DFT-r2SCAN gives AlPdIrTi (space group F-43m) a lightness in the CIE L*a*b* color space of 71, an a* (CIELAB colour) of -3, a color parameter b* of 1 and a C* of 3.
DFT-r2SCAN predicts that Sc8P3S4 (space group C2/m) has a mean imaginary part of the interband dielectric function from 800 to 2500 nm of 26.
r2SCAN+rVV10 with HSE06 band edges gives SrHBr (001) (P4/nmm)/Se (10-10) (P3_121) a valence-band offset (SrHBr minus Se) of -1.34 eV and a conduction-band offset (SrHBr minus Se) of 1.86 eV.
DFT-r2SCAN predicts that K2CdSn (space group Cmcm) has a tin electric field gradient (Vzz) of -4.96 ×10²¹ V/m² and a Sn-site field-gradient asymmetry parameter of 0.77.